orthorhombic MnPt$_{6}$Cu$_{5}$ (space group #65) / r²SCAN / energy of formation -0.27 eV per atom
tetragonal Pd$_{9}$Zn$_{2}$Bi (space group #123) / r²SCAN / energy of formation -0.29 eV per atom
Os6AlSi (space group P4/mmm) / GGA-PBEsol / energy of formation 0.31 eV per atom
CrFe5Ga2 (space group I4/mmm) / PET-OMat-S (machine-learned potential) / energy of formation -0.01 eV per atom
monoclinic ErCl$_{3}$ (space group #12) / PBE+D3 / energy of formation -2.43 eV per atom [experimental value: formation enthalpy -2.51 eV/atom (298 K)]
BaSrSe4Te2 (space group P-4), 1 + 1 superlattice / WC (remark: doubtful: it includes the strain energy of another functional's geometry) / energy of formation -1.04 eV per atom
monoclinic YCu$_{11}$Zn (space group #12) / r²SCAN / energy of formation -0.10 eV per atom
hexagonal NiCu (space group #187) / r²SCAN / energy of formation 0.06 eV per atom
orthorhombic VSe$_{2}$ (space group #42) / r2SCAN+rVV10 / energy of formation -0.85 eV per atom
orthorhombic Ag$_{2}$CrGaF$_{8}$ (space group #65) / HSE / energy of formation -2.29 eV per atom
rhombohedral Hf$_{5}$Ga$_{2}$C$_{3}$ (space group #166) / MACE-MPA-0 (machine-learned potential) / energy of formation -0.84 eV per atom
CsRbOsO4 (space group I-4) / DFT-LDA / energy of formation -1.65 eV per atom